Simulation summary

| crystal | space group | method | result |
|---|---|---|---|
| KNb2Se4 | Pmm2 | r2SCAN+rVV10 | V/N 25 A^3/atom |
| ordered Na0.25Li0.75H | No. 221 | GW (G0W0 from PBE) | computed band gap 5.4 eV |